First-principles data

Task: estimate the optB86b-vdW result for KB3O5 (potassium triborate) in P21/c, No. 14.
Answer: volume of the unit cell (108 atoms) 1294 Å³ and volume per atom 11.98 Å³

Task: estimate the PBE0+SOC result for CdIn4P4Se in R3m, No. 160.
Answer: volume of the unit cell (hexagonal axes) 785.4 Å³, number of formula units Z 3 and volume per atom 26.18 Å³

Task: estimate the HSE result for Cs2CeCl6 (dicesium cerium hexachloride) in Fm-3m, No. 225.
Answer: volume of the unit cell 1290 Å³ and number of formula units Z 4

Task: estimate the r²SCAN result for K8Sr8BiV7O32 in P1, No. 1.
Answer: volume of the unit cell 880.3 Å³ and number of formula units Z 1

Task: estimate the r²SCAN+U result for Ba2Co(AsO4)2 in P-1.
Answer: volume of the unit cell 214.2 Å³, number of formula units Z 1 and volume per atom 16.48 Å³

Task: estimate the r²SCAN+rVV10 result for In2SbSe in P4/mmm, No. 123.
Answer: volume of the unit cell (Z = 1) 104.3 Å³

Task: estimate the DFT-LDA result for Sc2GeTe4 in C2/m, No. 12.
Answer: volume of the unit cell 392.5 Å³, number of atoms in the cell 14 and volume per atom 28.04 Å³

Task: estimate the DFT-LDA result for MgO (magnesium monoxide) in I4/m, No. 87.
Answer: volume of the unit cell (16 atoms) 219.3 Å³

Task: estimate the BEEF-vdW result for Ca3SbBrCl2 in P4/mmm, No. 123.
Answer: volume of the unit cell 224.7 Å³ and number of atoms in the cell 7

Task: estimate the PET-MAD-S 1.6 (machine-learned potential) result for Rb2NaBeF6 in Fm-3m, No. 225.
Answer: volume of the unit cell 538.9 Å³ and number of formula units Z 4

Task: estimate the GGA-PBEsol result for PbZnTe2 in P4/mmm, No. 123.
Answer: volume of the unit cell 210.9 Å³, number of atoms in the cell 8 and volume per atom 26.36 Å³

Task: estimate the GGA-PBEsol result for Cu2AgF3 in P-3m1, No. 164.
Answer: volume of the unit cell (Z = 1) 71.39 Å³